First-principles data

crystal & symmetry & functional & result \\
\hline
InGa3BAs5 & R3m & DFT-PBEsol & unit-cell volume (hexagonal axes) 656.0 Å³; number of formula units Z 3 \\
MnRhNiSn & F-43m & DFT-PBEsol & conventional cell volume 227.6 Å³; number of formula units Z 4; volume per atom 14.23 Å³ \\
Y$_{2}$Sc$_{3}$Al$_{2}$N$_{7}$ & Imm2 & PET-MAD-S 1.6+D3(BJ) (machine-learned potential) & conventional cell volume 318.8 Å³; number of atoms in the cell 28; volume per atom 11.39 Å³ \\
PdNpTe & P63/mmc & DFT-PBE & unit cell volume (Z = 2) 141.2 Å³ \\